First-principles data

[a photodiode's simulation (drift-diffusion, with HSE06's gap and AMSET on r²SCAN's bands)] trigonal Mg2In2Se5 in P-3m1, trigonal: PD bandwidth = 4.18 GHz, bandwidth × quantum efficiency = 4.03 GHz, saturation current density J_sat = 377.7 A/cm², quantum efficiency at a wavelength of 670 nm = 96 %
[LDA] cubic ScIrBi in F-43m, cubic, (110)-oriented surface, 4.5 Å thick: γ_surf = 1.3 J/m^2
[r²SCAN with HSE06 band edges] PtS in P42/mmc, P on S's site, in the growth that favours it most (remark: further charges may be stable): charge-state -1 formation energy (EF at the VB maximum) = 1.42 eV
[HSE] tetragonal AgZn2GaO4 in I-42m, tetragonal: computed band gap Eg = 1.6 eV
[r²SCAN] trigonal CsP3O8 in P-3, trigonal: hole effective mass in the ab plane = 4.3 mₑ, mh* (∥ c) = 3.3 mₑ
[GGA-PBEsol] monoclinic Cd2Sn2AsBiSb2 in C2, monoclinic: E_f = 0.0 eV per atom
[r²SCAN+U shifted to the HSE06 gap] triclinic Cs2CoPd3F12 in P-1, triclinic: index of refraction at 10° to the a-axis for a wavelength of 589 nm = 2.01, principal refractive index at 589 nm (axis inclined 25° to c) = 2.23, principal refractive index at 589 nm (38° from b) = 2.64
[r²SCAN] triclinic Eu2Co(SO4)2(TeO3)2 in P-1, triclinic: E_f = -1.9 eV per atom